First-principles data

formula & symmetry & system & method & remark & result \\
\hline
2H-copper scandium oxide & - & Sc self-interstitial ($\mathrm{Sc_{i}}$) & HSE06 & further charges may be stable & transition level above valence band (+3/+2) 2.07 eV; transition level below conduction band (+3/+2) 1.59 eV; transition level above valence band (+2/+1) 2.19 eV; transition level below conduction band (+2/+1) 1.48 eV; transition level above valence band (+1/-1) 2.60 eV; transition level below conduction band (+1/-1) 1.07 eV \\
GeSi$_2$As$_3$ & C2/m & substitutional S on the As site (SAs), 4i position, fractional coordinates 0.33, 0, 0.33 & r²SCAN+rVV10 with HSE06 band edges & - & transition level above valence band (+1/0) 1.21 eV; transition level below conduction band (+1/0) 0.04 eV \\
A-lanthanum sesquioxide & - & substitutional Ge on the La site adjacent to substitutional N on the O site (GeLa–NO) & r2SCAN & Ge_La–N_O(+5) may not be converged & transition level above valence band (+5/+3) 0.69 eV \\
kermesite (Sb2OS2) & P-1 & Te on Sb's site, site 2i at 0.04 0.67 0.13 & HSE06 & - & transition level above valence band (+1/0) 1.94 eV; transition level below conduction band (+1/0) 0.01 eV \\
ordered In$_{0.25}$Al$_{0.75}$As & P$\bar{4}$3m & antisite As on the Al sublattice (AsAl) & r²SCAN with HSE06 band edges & - & transition level above valence band (+2/+1) 0.49 eV; transition level below conduction band (+2/+1) 1.69 eV; transition level above valence band (+1/0) 0.95 eV; transition level below conduction band (+1/0) 1.22 eV; transition level above valence band (0/-1) 2.04 eV; transition level below conduction band (0/-1) 0.14 eV \\
monoclinic zirconium(IV) oxide & - & substitutional La on the Zr site adjacent to substitutional Si on the Zr site (LaZr–SiZr) & HSE06 & the host may rearrange around La_Zr–Si_Zr(+1) & transition level above valence band (+1/0) 0.53 eV; transition level below conduction band (+1/0) 4.68 eV \\
magnesium tungsten nitride Mg$_3$WN$_4$ & Pmn2$_1$ & antisite Mg on the W sublattice (MgW) & r²SCAN with HSE06 band edges & - & transition level above valence band (-2/-3) 2.92 eV; transition level below conduction band (-2/-3) 1.91 eV; transition level above valence band (-3/-4) 4.00 eV; transition level below conduction band (-3/-4) 0.82 eV \\
sapphire (aluminum(III) oxide) & - & interstitial N ($\mathrm{N_{i}}$) & r²SCAN with HSE06 band edges & further charges may be stable & transition level above valence band (0/-1) 3.96 eV; transition level below conduction band (0/-1) 4.14 eV \\
strontium bismuth oxide Sr$_2$Bi$_2$O$_5$ & P2$_1$/m & substitutional Cl on the O site (ClO), crystallographic site 4f, (x, y, z) = (0.19, 0.51, 0.93) & HSE06 & - & transition level above valence band (+1/0) 2.72 eV; transition level below conduction band (+1/0) 0.49 eV; transition level above valence band (0/-1) 2.94 eV; transition level below conduction band (0/-1) 0.27 eV \\
barium tetragermanate & P321 & substitutional C on the O site (CO), Wyckoff site 6g, x = 0.25, y = 0.51, z = 0.33 & HSE06 & further charges may be stable; The perfect crystal gains by a distortion that a defect or a carrier set off in another calculation, so it is probably unstable at 0 K, and these numbers are for the undistorted form & transition level above valence band (-1/-2) 4.85 eV; transition level below conduction band (-1/-2) 0.41 eV \\
Mg$_3$Se$_2$S & Cc & vacant Se site (VSe), crystallographic site 4a located at 0.38, 0.08, 0.13 & HSE06 & further charges may be stable & transition level above valence band (+2/0) 2.09 eV; transition level below conduction band (+2/0) 1.76 eV \\
polar orthorhombic hafnium(IV) oxide & Pca2$_1$ & substitutional Y on the Hf site adjacent to interstitial H ($\mathrm{Y_{Hf}}$–$\mathrm{H_{i}}$) & r2SCAN & - & transition level above valence band (+1/0) -0.13 eV; transition level above valence band (0/-2) 3.24 eV \\
antiperovskite Ca$_3$SnO & - & substitutional F on the O site (FO) & r²SCAN with HSE06 band edges & - & transition level above valence band (+1/0) 0.37 eV; transition level below conduction band (+1/0) 0.00 eV \\
scandium orthovanadate & Cmcm & interstitial H ($\mathrm{H_{i}}$) & DD-RSH-CAM & - & transition level above valence band (+1/0) 3.24 eV; transition level below conduction band (+1/0) 3.02 eV \\
silicon(IV) sulfide & P2$_1$/c & substitutional P on the Si site (PSi) & r²SCAN+rVV10 with HSE06 band edges & - & transition level above valence band (+1/0) 2.42 eV; transition level below conduction band (+1/0) 1.66 eV; transition level above valence band (0/-1) 2.60 eV; transition level below conduction band (0/-1) 1.48 eV \\
Ag2ZnSiSe4 & I-4 & Zn on Ag's site, site 2a at 0 0 0 & r²SCAN with HSE06 band edges & - & transition level above valence band (+1/0) 1.95 eV; transition level below conduction band (+1/0) 0.02 eV \\
tetragonal SrTiO3 & I4/mcm & Mg on Ti's site next to Nb on Ti's site & r2SCAN & sensitive to the host's soft mode; the perfect host can distort, which the reference lacks; the host may rearrange around Mg_Ti–Nb_Ti(+1) & transition level above valence band (+1/-1) -0.15 eV \\
orthorhombic scandium tungstate & - & substitutional Cl on the O site (ClO), Wyckoff position 8d at (0.17, 0.36, 0.2) & r²SCAN with HSE06 band edges & - & transition level above valence band (+1/0) 4.12 eV; transition level below conduction band (+1/0) 1.62 eV; transition level above valence band (0/-1) 5.17 eV \\
monoclinic LaTaO4 & P21/c & N on O's site, site 4e at 0.33 0.67 0.95 & HSE06 & - & transition level above valence band (+3/+2) 2.09 eV; transition level below conduction band (+3/+2) 2.94 eV \\
calcium aluminum phosphide Ca$_3$AlP$_3$ & Pnma & P self-interstitial ($\mathrm{P_{i}}$) & HSE06 & further charges may be stable & transition level above valence band (0/-1) 1.02 eV; transition level below conduction band (0/-1) 0.54 eV \\
strontium magnesium arsenide Sr$_2$MgAs$_2$ & Cmc2$_1$ & substitutional Al on the Mg site (AlMg) & HSE06 & - & transition level above valence band (+1/0) 1.82 eV; transition level below conduction band (+1/0) 0.03 eV \\
hexagonal digallium trisulfide & - & antisite S on the Ga sublattice (SGa), crystallographic site 6a located at 0.02, 0.36, 0.66 & DD-RSH-CAM & further charges may be stable & transition level above valence band (-2/-3) 2.39 eV; transition level below conduction band (-2/-3) 1.12 eV \\
tetragonal yttrium oxide fluoride & - & interstitial H ($\mathrm{H_{i}}$) & HSE06 & - & transition level above valence band (+1/-1) 3.63 eV; transition level below conduction band (+1/-1) 3.00 eV \\
copper vanadium selenide & P$\bar{4}$3m & substitutional Si on the vanadium site ($\mathrm{Si_{V}}$) & r²SCAN with HSE06 band edges & further charges may be stable & transition level above valence band (0/-1) 0.32 eV; transition level below conduction band (0/-1) 1.41 eV \\